Simulation summary

According to DFT-r2SCAN, HfZr₃C₂Se₂ (#156) has a real part of the dielectric constant at a wavelength of 633 nm of -1.4 and an imaginary part of the dielectric function at 633 nm of 12.
At the HSE06+SOC level, electrons in ZnAl2S4 (Fd-3m) shows a (S²σ/τ)_max at T = 300 K of 8.1 ×10¹⁰ W/(m K² s), a (S²σ/τ)_max at T = 600 K of 24 ×10¹⁰ W/(m K² s) and a (S²σ/τ)_max at T = 900 K of 49 ×10¹⁰ W/(m K² s).